Formula & Space group & System & Functional & Electronic specific heat coefficient C_el/T [mJ/(mol K²)] & experimental value \\
\hline
C15 Co2Zr & Fd-3m & uniaxial strain ∥ [001]: -0.8% & PBEsol+DMFT & 13.212 & - \\
Al3Ni & C2/m & - & PBEsol+DMFT & 4.596 & - \\
(001) CrErO4 surface & I41/a & slab thickness = 5.6 Å & PBEsol+DMFT & 40.074 & - \\
PtIr2Fe & I-4m2 & - & PBEsol+DMFT & 36.284 & - \\
VNb3N5 & Cm & - & PBEsol+DMFT & 12.024 & - \\
In2Cu2Co & P3m1 & pressurized to 16 GPa & PBEsol+DMFT & 11.555 & - \\
PdGe & P213 & - & PBEsol+DMFT & 0.960 & - \\
MoIr3Co2 & P-6m2 & on the lattice of MoCu3Co2 & PBEsol+DMFT & 39.246 & - \\
RuCo3Y2P4 & C222 & - & PBEsol+DMFT & 28.02 & - \\
TiTa2V3C6 & P4mm & - & PBEsol+DMFT & 16.69 & - \\
(110) RhNbTaTi surface & F-43m & slab thickness = 4.5 Å & PBEsol+DMFT & 9.292 & - \\
VMn2Ga & P4/mmm & - & PBEsol+DMFT & 69.00 & - \\
AlNi2Co & P4/mmm & keeping the CoNi2Ga lattice & PBEsol+DMFT & 32.912 & - \\
SnIrCoSc3 & I4/mmm & - & PBEsol+DMFT & 11.640 & - \\
NiAs-type NbS & P63/mmc & uniaxial strain ∥ [1-100]: +3% & PBEsol+DMFT & 3.736 & - \\
MgYNi2Ga2 & P-3m1 & (11-20) surface, 4.2 Å film & PBEsol+DMFT & 10.608 & - \\
NiCoIr2Cr2 & Pm & 1/1 superlattice & PBEsol+DMFT & 17.754 & - \\
FeMnTa8P2 & P422 & 1/1 superlattice & PBEsol+DMFT & 43.12 & - \\
Ti2SiN & R-3m & - & PBEsol+DMFT & 6.732 & - \\
ZrVC & P21/m & - & PBEsol+DMFT & 8.097 & - \\
Sc4CoAg3 & P4/mmm & +2.4% uniaxial strain along [001] & PBEsol+DMFT & 17.840 & - \\
NiW4 & I4/m & (001) biaxial strain, ε = -3% & PBEsol+DMFT & 9.815 & - \\
NiIrFeV & P-1 & - & PBEsol+DMFT & 20.188 & - \\
NbBSe & R-3m & - & PBEsol+DMFT & 1.764 & - \\
BaVS3 & Cmc21 & (010) surface, 11.4 Å film & PBEsol+DMFT & 22.865 & - \\
gamma-TiAl & P4/mmm & - & PBEsol+DMFT & 5.842 & - \\
gamma-Ni & - & uniaxial strain ∥ [111]: -1.5% & PBEsol+DMFT & 21.76 & unstrained Ni (Fm-3m): Sommerfeld coefficient = 7.3 mJ/(mol K²) (approximate, below 5 K) \\
FeCo2AlC & P4/mmm & - & PBEsol+DMFT & 20.870 & - \\
Ga4CoSc5 & P4/mmm & (001) biaxial strain, ε = -2% & PBEsol+DMFT & 18.56 & - \\
Al4Ni2CoRu & Amm2 & - & PBEsol+DMFT & 13.232 & - \\
Al2NiCo2Ru & P3m1 & - & PBEsol+DMFT & 32.100 & - \\
TiAu2Zn & P4/mmm & on the lattice of TiAu2Al & PBEsol+DMFT & 11.828 & - \\